Compound	Symmetry	System	Theory	Remark	Average electron effective mass [m_0]	measured
K<sub>5</sub>NaO<sub>2</sub>Br<sub>2</sub>	#38	-	r²SCAN+rVV10	-	0.40	-
Zn<sub>2</sub>Ge<sub>3</sub>O<sub>8</sub>	#12	-	PBEsol	-	0.26	-
K<sub>3</sub>Tl<sub>2</sub>InO<sub>6</sub>	#12	-	PBEsol	-	0.30	-
h-barium titanium oxide	-	-	r2SCAN	-	0.86	BaTiO3 (phase not stated): electron mass 10 m_e (smallest effective mass, slightly oxygen-deficient)
vanadium trifluoride	#14	-	r²SCAN+U	-	13.00	-
Sc<sub>2</sub>In<sub>3</sub>Ga<sub>3</sub>N<sub>8</sub>	#156	-	TASK	-	0.25	-
Cs<sub>2</sub>EuCl<sub>4</sub>	#139	-	r²SCAN+rVV10	-	0.51	-
Li<sub>2</sub>OsBr<sub>6</sub>	#162	-	r²SCAN+rVV10	-	5.70	-
SrLaAgTeSe<sub>2</sub>	#63	-	r²SCAN+rVV10	-	0.92	-
Ca<sub>2</sub>WSeO<sub>8</sub>	#13	under uniaxial strain of +2.25% in the [100] direction	r2SCAN	-	1.04	-
Cu<sub>2</sub>CoGaO<sub>4</sub>	#164	-	r²SCAN+U	-	1.60	-
GaBr	C2/m	-	r²SCAN+rVV10	-	0.48	-
ScSb<sub>3</sub>Se<sub>4</sub>Te<sub>2</sub>	-	sheet, uniaxially strained in-plane by +1%, normal to a shortest lattice vector	LAK	-	0.22	-
Sr<sub>2</sub>TlInCl<sub>2</sub>Br<sub>4</sub>	#6	-	rSCAN	-	0.85	-
Li<sub>6</sub>PN	#164	(2+2) SL	PBEsol+D3(BJ)	-	0.29	-
Y<sub>3</sub>GaAl<sub>3</sub>P<sub>7</sub>	#160	constrained to the In<sub>3</sub>GaAl<sub>3</sub>P<sub>7</sub> lattice	PBEsol	-	1.07	-
CaReBr<sub>6</sub>	#148	-	r²SCAN+rVV10	-	3.60	-
Rb<sub>2</sub>PuCl<sub>6</sub>	#164	-	HISS	doubtful	3.94	-
NaAgIn<sub>2</sub>S<sub>2</sub>Te<sub>2</sub>	#5	-	r2SCAN	-	0.16	-
K<sub>2</sub>CuFe(CN)<sub>6</sub>	#12	-	r2SCAN	-	20.00	-
monoclinic Sr<sub>2</sub>ScSbO<sub>6</sub>	-	-	r2SCAN	-	0.66	-
NaLiTe	#189	-	r2SCAN	doubtful	0.40	-
Rb<sub>4</sub>ScPu<sub>3</sub>Se<sub>8</sub>	#166	-	r²SCAN+rVV10	-	11.00	-
CdS	P3m1	on the lattice of HgS	PBEsol	-	0.11	unstrained CdS (P63mc): electron mass 0.2 m_e (0 K)